formula, symmetry, theory, result
C20H18Fe3N4O18, "P-1, No. 2", r2SCAN+rVV10, nearest-neighbour bond length d(H–O) 0.98 angstrom; nearest-neighbour bond length d(N–H) 1.02 angstrom; nearest-neighbour bond length d(H–C) 1.08 angstrom; nearest-neighbour bond length d(C–O) 1.25 angstrom; nearest-neighbour bond length d(N–C) 1.33 angstrom; smallest carbon–carbon separation d_min 1.38 angstrom
Ba3InHf2O9, "P-3m1, No. 164", DFT (r2SCAN), nearest-neighbour bond length d(Hf–O) 2.06 angstrom; nearest-neighbour bond length d(In–O) 2.15 angstrom; nearest-neighbour bond length d(Ba–O) 2.95 angstrom
Pd6AgAu5, "Cmmm, No. 65", DFT (r2SCAN), nearest-neighbour bond length d(Pd–Au) 2.75 angstrom; nearest-neighbour bond length d(Pd–Ag) 2.77 angstrom
Rb2PbCl4, Pbam, r2SCAN+rVV10, nearest-neighbour bond length d(Pb–Cl) 2.84 angstrom; nearest-neighbour bond length d(Rb–Cl) 3.21 angstrom